DFT results

| formula | space group | theory | remark | result |
|---|---|---|---|---|
| orthorhombic MgK2H3F | Immm | GGA-PBEsol | without LO-TO splitting | highest phonon wavenumber at q = 0 (without LO–TO splitting) 1223 1/cm |
| orthorhombic Al8ThSr3 | Pmma | r²SCAN | - | crystallographic density Dx 4.02 g/cm³; formation energy with respect to competing phases 34 meV/atom; energy of cohesion 3.65 eV per atom; D(EF) 0.30 per eV per atom |
| trigonal MnPbLiCl6 | P-31c | r²SCAN+U | - | occupied Cl 3p band centre relative to EF -2.19 eV |
| tetragonal FeCrVTi | P4mm | r²SCAN | - | ε1 at 633 nm 6.6; ε2 at 633 nm 23 |